Computed values

DFT (r2SCAN) gives FeYbOSe (P6_3mc, hexagonal) a calculated band gap of 0.24 eV.
r²SCAN+rVV10 predicts that C3H6KO7P(100) surface (P2_12_12_1, orthorhombic) (terminated by KHO (out of KHO2) over HO, HO (out of HC2O), a half layer of O, P, 2 C (out of HC2O), O, H, O (out of KHO2) and H2C, from the bulk band edges) has a surface electron affinity of 0.26 eV.
DFT (LDA) gives In4CuPd (P4/mmm, tetragonal) (remark: doubtful: it includes the strain energy of another functional's geometry) a formation energy of -0.24 eV per atom.
r²SCAN+U gives FeZnGeO4 (P4_122, tetragonal) an electron density of states mass of 0.34 m_e, an effective density of conduction states at 300 K of 4.9e+18 per cm³, a distance to the next conduction band of its spin of 1.63 eV, a hole mass of 37 m_e, a hole density of states mass of 24 m_e and an effective density of valence states at 300 K of 2.9e+21 per cm³.
r²SCAN+rVV10 predicts that a-Hf30.4Al9.6O30N30 (remark: a learned potential made the glass; this method failed its lab check; its conductivities tend to be low) has a Allen-Feldman thermal conductivity (100 K) of 0.366 W/(m K), a Allen-Feldman thermal conductivity (150 K) of 0.507 W/(m K), a Allen-Feldman thermal conductivity (200 K) of 0.624 W/(m K), a Allen-Feldman thermal conductivity (250 K) of 0.714 W/(m K), a Allen-Feldman thermal conductivity (400 K) of 0.868 W/(m K) and a Allen-Feldman thermal conductivity (500 K) of 0.917 W/(m K).
DFT (r2SCAN) gives NaNbN2 (R-3m) a magnetic moment of 0.00 μB per atom.
DFT (r2SCAN) gives Pd2SrSb (Pna2_1, orthorhombic) a plasma frequency of 2.33 eV, a rms Fermi velocity of 4.32 ×10⁵ m/s, a resistivity times mean free path of 42.4 ×10⁻¹⁶ Ω m², a lowest plasma frequency of 1.60 eV, a highest plasma frequency of 3.07 eV and a resistivity times mean free path along best axis of 26.2 ×10⁻¹⁶ Ω m².
r²SCAN shifted to the HSE06 gap gives W3TiTl2O12 (C2, monoclinic) a refractive index at 589 nm (along b) of 2.25, a refractive index at 589 nm (at 61° from c) of 2.30 and a refractive index at 589 nm (at 27° from a) of 2.39.